First-principles data

Task: estimate the DFT-LDA result for TaGe in #187.
Answer: unit cell volume 32.63 Å³, number of atoms in the cell 2 and volume per atom 16.32 Å³

Task: estimate the SevenNet-0 (machine-learned potential) result for V3Ru2 in P4/mmm.
Answer: unit cell volume 135.8 Å³ and number of atoms in the cell 10

Q: What does r2SCAN+U give for TlFeO2 in R3?
A: The volume of the conventional unit cell (hexagonal axes) is 656.6 Å³ and the number of atoms in the cell is 36.

Q: What does r2SCAN+rVV10 give for Zr6FeSn2 in P-62m?
A: The conventional cell volume is 190.8 Å³ and the number of atoms in the cell is 9.

Q: What does MACE-MPA-0 (machine-learned potential) give for Cu₂CdGeTe₄ in #42?
A: The conventional cell volume is 955.6 Å³, the number of formula units Z is 4 and the volume per atom is 29.86 Å³.

Task: estimate the r2SCAN meta-GGA result for SrIn₂P₂ in #194.
Answer: cell volume 264.1 Å³ and number of atoms in the cell 10

Task: estimate the TM result for MoP₄ in #15.
Answer: unit cell volume 318.7 Å³ and number of atoms in the cell 20

Task: estimate the r2SCAN meta-GGA result for CePt₂Zn₃ in #191 (remark: doubtful).
Answer: unit cell volume (Z = 1) 105.9 Å³

Q: What does r2SCAN meta-GGA give for La₆Mg₂As₇ in #148?
A: The volume of the conventional unit cell (hexagonal axes) is 1278 Å³, the number of formula units Z is 3 and the volume per atom is 28.41 Å³.

Q: What does MACE-MPA-0 (machine-learned potential) give for Cu3Au-type TiIr₃?
A: The unit cell volume (4 atoms) is 58.45 Å³.

Task: estimate the r2SCAN meta-GGA result for Ta₈Nb₅ in #2.
Answer: unit cell volume 234.4 Å³ and number of atoms in the cell 13

Task: estimate the DFT (PBEsol) result for Zr₂Tc in #139.
Answer: unit cell volume 112.6 Å³ and number of atoms in the cell 6

Task: estimate the r2SCAN meta-GGA result for RbHgCdF₆ in #216.
Answer: unit cell volume 657.0 Å³ and number of formula units Z 4

Task: estimate the DFT (PBE) result for ScTi₂B₆ in #191.
Answer: unit-cell volume 81.18 Å³ and number of atoms in the cell 9

Task: estimate the DFT (PBEsol) result for LiAlPBr in #186.
Answer: unit cell volume 193.0 Å³ and number of formula units Z 2

Task: estimate the HSE06 hybrid DFT result for Nb₄C₃N in #42.
Answer: cell volume (Z = 4) 357.8 Å³

Task: estimate the DFT (PBEsol) result for Cs₂AlF₅ in #123.
Answer: volume of the conventional unit cell 163.8 Å³ and number of formula units Z 1

Q: What does DFT-LDA give for h-BN?
A: The unit cell volume (Z = 2) is 34.92 Å³.

Task: estimate the DFT (PBE) result for spinel Hf₃N₄.
Answer: cell volume 750.2 Å³ and number of atoms in the cell 56

Q: What does r2SCAN meta-GGA give for Sr4Al2Ge2BiAs in Pm?
A: The unit cell volume is 317.2 Å³, the number of atoms in the cell is 10 and the volume per atom is 31.72 Å³.

Q: What does revPBE+D3(BJ) give for RbBr in #216?
A: The conventional cell volume (Z = 4) is 476.0 Å³ and the volume per atom is 59.49 Å³.

Task: estimate the HSE06 hybrid DFT result for rutile SnO₂ in #136.
Answer: volume of the unit cell (Z = 2) 72.12 Å³

Task: estimate the rigid-ion Morse (force field) result for BaAl2ZrO6 in R32.
Answer: unit-cell volume (hexagonal axes, Z = 3) 327.8 Å³

Task: estimate the r2SCAN meta-GGA result for Sr₃Al₂N₄ in #52.
Answer: unit cell volume 564.1 Å³ and number of atoms in the cell 36

Task: estimate the DFT (PBE) result for InAl2NP2 in P3m1.
Answer: unit cell volume (Z = 1) 113.8 Å³ and volume per atom 18.97 Å³

Task: estimate the SevenNet-l3i5 (machine-learned potential) result for SrLa₂ZrO₆ in #146.
Answer: unit-cell volume (hexagonal axes, 30 atoms) 493.6 Å³

Q: What does r2SCAN meta-GGA give for ZnCo₂Se₄ in #12?
A: The unit cell volume is 253.0 Å³, the number of atoms in the cell is 14 and the volume per atom is 18.07 Å³.

Q: What does r2SCAN+rVV10 give for Cd2SnGeP4 in I-4?
A: The unit cell volume is 379.2 Å³ and the number of formula units Z is 2.

Task: estimate the optB86b-vdW result for BaMn2Sb2 in I4/mmm.
Answer: unit cell volume (10 atoms) 262.1 Å³

Task: estimate the PET-OMat-S+D3(BJ) (machine-learned potential) result for LaYSe₃ in #62.
Answer: volume of the unit cell (Z = 4) 549.8 Å³ and volume per atom 27.49 Å³

Task: estimate the PET-OMAD-S (machine-learned potential) result for Mo₄Ru₃Al in #123.
Answer: unit-cell volume 115.7 Å³ and number of formula units Z 1

Q: What does r2SCAN meta-GGA give for Ta₃Mo₅ in #71?
A: The unit cell volume is 263.2 Å³ and the number of atoms in the cell is 16.